Computed values

| Formula | Symmetry | Theory | Result |
|---|---|---|---|
| defect chalcopyrite Al₂CdSe₄ | - | DFT-r2SCAN | conventional cell volume 364.8 Å³; number of formula units Z 2 |
| CoTaZrSi₂ | I4̄m2, No. 119 | DFT-PBEsol | unit cell volume (Z = 2) 155.3 Å³ |
| Mg₃Ir₂ | P3̄m1, No. 164 | DFT-PBEsol | volume of the conventional unit cell 89.49 Å³; number of formula units Z 1; volume per atom 17.90 Å³ |
| Ca₂Si | Fm3̄m, No. 225 | PET-OMAD-S (machine-learned potential) | cell volume V (12 atoms) 355.7 Å³; volume per atom 29.64 Å³ |
| Bi₄Ga₃AlCd₄Te₄ | R3m, No. 160 | DFT-PBEsol | volume of the unit cell (hexagonal axes) 1571 Å³; number of atoms in the cell 48; volume per atom 32.73 Å³ |
| AuCdCsS₂ | Cmme, No. 67 | vdW-DF3-opt2 | cell volume 553.4 Å³; number of atoms in the cell 20 |
| MnPr₂BaO₅ | P4/mbm, No. 127 | PBE+U | unit cell volume (Z = 2) 275.0 Å³ |
| CuNi | C2/m, No. 12 | DFT-PBEsol | cell volume (8 atoms) 86.19 Å³ |
| ScNbO4 | Cmmm | DFT-PBEsol | unit cell volume (12 atoms) 141.3 Å³ |
| CdV2O6 | Amm2 | SevenNet-l3i5+D3(BJ) (machine-learned potential) | cell volume (18 atoms) 314.5 Å³ |
| Cd₅Se₄Te | I4̄, No. 82 | DFT-HSE06 | unit cell volume 603.3 Å³; number of formula units Z 2 |
| PuBrF | P4/nmm | DFT-r2SCAN | conventional cell volume 127.3 Å³; number of formula units Z 2; volume per atom 21.22 Å³ |